Calculated properties

B3 beryllium telluride by RPBE => elastic stiffness constant C$_{33}$ 91.8 GPa, elastic stiffness constant C$_{44}$ 47.5 GPa, elastic stiffness constant C$_{66}$ 47.5 GPa